compound, symmetry, functional, remark, result
hexagonal CdZnO2, P-6m2, r²SCAN, -, conventional cell volume 54.10 Å³; number of formula units Z 1
rhombohedral InScO3, R32, SevenNet-0 (machine-learned potential), -, "unit cell volume (hexagonal axes, 30 atoms) 380.0 Å³; volume per atom 12.67 Å³"
orthorhombic Cs3TaSe4, Pnma, r2SCAN+rVV10, -, cell volume V (Z = 4) 1241 Å³
monoclinic Cu2InGaO4, C2/m, PBEsol, -, volume of the conventional unit cell 196.1 Å³; number of atoms in the cell 16
rhombohedral calcium hafnate, R-3, r²SCAN, -, cell volume V (hexagonal axes) 404.8 Å³; number of atoms in the cell 30
Au5Ag, Cmmm, HSE06, -, unit-cell volume 210.7 Å³; number of formula units Z 2
cubic Cd4Te3Se, P-43m, OFR2, -, unit-cell volume 261.0 Å³; number of atoms in the cell 8
monoclinic Hf2PtS2Se4, Cm, MACE-MPA-0+D3(BJ) (machine-learned potential), -, unit cell volume (Z = 2) 400.5 Å³
monoclinic C7Cl5N, Pc, rVV10, -, volume of the unit cell 462.9 Å³; number of formula units Z 2; volume per atom 17.80 Å³
hexagonal Nb5Rh3N, P63/mcm, r²SCAN, -, unit-cell volume (Z = 2) 272.0 Å³; volume per atom 15.11 Å³
rhombohedral TiBi2ScO6, R3, MACE-MPA-0 (machine-learned potential), doubtful: it relaxed to a cell whose proportions differ from the given one's by over 8%, unit cell volume (hexagonal axes) 408.6 Å³; number of formula units Z 3; volume per atom 13.62 Å³
orthorhombic TlCrTaO6, Ima2, PBE+U, -, volume of the unit cell 581.4 Å³; number of formula units Z 4
monoclinic Ti8Si5Ge3, P2/m, PET-MAD-S 1.6 (machine-learned potential), -, cell volume (16 atoms) 240.3 Å³
rhombohedral Sb4MnSe8, R-3m, PET-OMat-S (machine-learned potential), -, "cell volume V (hexagonal axes, Z = 3) 1035 Å³; volume per atom 26.55 Å³"
Al3InN2PAs, Pmm2, MACE-MPA-0 (machine-learned potential), doubtful: it relaxed to a cell whose proportions differ from the given one's by over 8%, volume of the unit cell 131.6 Å³; number of atoms in the cell 8
NiAu3, C2/m, PBEsol, -, volume of the unit cell (Z = 2) 124.0 Å³
triclinic Ge2NbO6, P-1, r²SCAN, -, volume of the unit cell (18 atoms) 182.3 Å³
NiO, R-3m, PBE+U, -, volume of the unit cell (hexagonal axes) 57.36 Å³; number of atoms in the cell 6
PdPt2Bi2, R-3m, HISS, -, volume of the conventional unit cell (hexagonal axes) 315.3 Å³; number of atoms in the cell 15; volume per atom 21.02 Å³
Cs3Sr, Pm-3m, LDA, -, volume of the conventional unit cell 311.2 Å³; number of formula units Z 1
rocksalt chromium nitride, -, PBE, not the ground state, unit cell volume 71.29 Å³; number of atoms in the cell 8
orthorhombic titanium disulfide, Pnma, r2SCAN+rVV10, -, cell volume (Z = 12) 691.9 Å³; volume per atom 19.22 Å³
rhombohedral RaSnCl6, R-3, PBEsol, -, "unit cell volume (hexagonal axes, 24 atoms) 633.6 Å³"
LiGaSe2, P3m1, rev-vdW-DF2, -, unit cell volume (Z = 1) 94.99 Å³; volume per atom 23.75 Å³